DFT results

Sr6ScAl(BO3)6 in R-3, at 600 K
functional: DFT-r2SCAN
frequency below which phonons contribute 50% of κL in 100 nm grains: 63 cm⁻¹
frequency below which phonons contribute 90% of κL in 100 nm grains: 213 cm⁻¹

Ba2Hf3O8 in No. 12, at 300 kelvin
functional: DFT-r2SCAN
frequency below which phonons contribute 50% of κL in 100 nm grains: 57 cm⁻¹
frequency below which phonons contribute 90% of κL in 100 nm grains: 190 cm⁻¹

MgSiAsP in No. 24, at 300 kelvin
functional: DFT-r2SCAN
frequency below which phonons contribute 50% of κL in 100 nm grains: 79 cm⁻¹
frequency below which phonons contribute 90% of κL in 100 nm grains: 195 cm⁻¹

TeO3 in No. 62, at 600 kelvin
functional: DFT-r2SCAN
frequency below which phonons contribute 50% of κL in 100 nm grains: 121 cm⁻¹
frequency below which phonons contribute 90% of κL in 100 nm grains: 215 cm⁻¹

K2CdCr2O8·2H2O in No. 2, at 300 kelvin
functional: DFT-r2SCAN
frequency below which phonons contribute 50% of κL in 100 nm grains: 49 cm⁻¹
frequency below which phonons contribute 90% of κL in 100 nm grains: 151 cm⁻¹

Na2Cu2TeO6 in C2/m, at 300 K
functional: DFT-r2SCAN
frequency below which phonons contribute 50% of κL in 100 nm grains: 86 cm⁻¹
frequency below which phonons contribute 90% of κL in 100 nm grains: 240 cm⁻¹

Li2CdSiO4 in No. 62, at 600 kelvin
functional: DFT-r2SCAN
frequency below which phonons contribute 50% of κL in 100 nm grains: 67 cm⁻¹
frequency below which phonons contribute 90% of κL in 100 nm grains: 225 cm⁻¹

Mg8Mn3O11 in No. 166, at 300 kelvin
functional: r²SCAN+U
frequency below which phonons contribute 50% of κL in 100 nm grains: 213 cm⁻¹
frequency below which phonons contribute 90% of κL in 100 nm grains: 378 cm⁻¹

Ba2AgScO4 in P4/mmm, at 300 K
functional: DFT-r2SCAN
frequency below which phonons contribute 50% of κL in 100 nm grains: 103 cm⁻¹
frequency below which phonons contribute 90% of κL in 100 nm grains: 357 cm⁻¹

La2W2O9 in No. 2, at 600 kelvin
functional: DFT-r2SCAN
frequency below which phonons contribute 50% of κL in 100 nm grains: 58 cm⁻¹
frequency below which phonons contribute 90% of κL in 100 nm grains: 427 cm⁻¹

Lu5Y3O12 in No. 24, at 600 kelvin
functional: DFT-r2SCAN
frequency below which phonons contribute 50% of κL in 100 nm grains: 61 cm⁻¹
frequency below which phonons contribute 90% of κL in 100 nm grains: 117 cm⁻¹

LaAuO3 in No. 57, at 600 kelvin
functional: DFT-r2SCAN
frequency below which phonons contribute 50% of κL in 100 nm grains: 62 cm⁻¹
frequency below which phonons contribute 90% of κL in 100 nm grains: 153 cm⁻¹

Zr2FeNiSb2 in No. 160, at 300 kelvin
functional: DFT-r2SCAN
frequency below which phonons contribute 50% of κL in 100 nm grains: 111 cm⁻¹
frequency below which phonons contribute 90% of κL in 100 nm grains: 170 cm⁻¹

BaLa2Se4 in Cmcm, at 300 K
functional: r²SCAN+rVV10
frequency below which phonons contribute 50% of κL in 100 nm grains: 61 cm⁻¹
frequency below which phonons contribute 90% of κL in 100 nm grains: 154 cm⁻¹

CeHf7O16 in P-1, at 600 K
functional: DFT-r2SCAN
frequency below which phonons contribute 50% of κL in 100 nm grains: 69 cm⁻¹
frequency below which phonons contribute 90% of κL in 100 nm grains: 293 cm⁻¹

Ba2SrSeO6 in Fm-3m, at 600 K
functional: DFT-r2SCAN
frequency below which phonons contribute 50% of κL in 100 nm grains: 92 cm⁻¹
frequency below which phonons contribute 90% of κL in 100 nm grains: 322 cm⁻¹

LaCdSbO in P4/nmm, at 300 K
functional: DFT-r2SCAN
frequency below which phonons contribute 50% of κL in 100 nm grains: 58 cm⁻¹
frequency below which phonons contribute 90% of κL in 100 nm grains: 294 cm⁻¹

ZnAuF6 in No. 14, at 300 kelvin
functional: DFT-r2SCAN
frequency below which phonons contribute 50% of κL in 100 nm grains: 51 cm⁻¹
frequency below which phonons contribute 90% of κL in 100 nm grains: 120 cm⁻¹

NdMn2O5 in No. 55, at 600 kelvin
functional: r²SCAN+U
frequency below which phonons contribute 50% of κL in 100 nm grains: 80 cm⁻¹
frequency below which phonons contribute 90% of κL in 100 nm grains: 265 cm⁻¹

Rb3Sc3HfSe8 in No. 166, at 300 kelvin
functional: r²SCAN+rVV10
frequency below which phonons contribute 50% of κL in 100 nm grains: 49 cm⁻¹
frequency below which phonons contribute 90% of κL in 100 nm grains: 208 cm⁻¹

Ca3FeRhO6 in No. 167, at 300 kelvin
functional: r²SCAN+U
frequency below which phonons contribute 50% of κL in 100 nm grains: 100 cm⁻¹
frequency below which phonons contribute 90% of κL in 100 nm grains: 286 cm⁻¹

Ca(N3)2 in Fddd, at 300 K
functional: DFT-r2SCAN
frequency below which phonons contribute 50% of κL in 100 nm grains: 90 cm⁻¹
frequency below which phonons contribute 90% of κL in 100 nm grains: 190 cm⁻¹

La4FeOS6 in No. 8, at 300 kelvin
functional: DFT-r2SCAN
frequency below which phonons contribute 50% of κL in 100 nm grains: 37 cm⁻¹
frequency below which phonons contribute 90% of κL in 100 nm grains: 141 cm⁻¹

SrNiC2 in No. 38, at 300 kelvin
functional: DFT-r2SCAN
frequency below which phonons contribute 50% of κL in 100 nm grains: 111 cm⁻¹
frequency below which phonons contribute 90% of κL in 100 nm grains: 302 cm⁻¹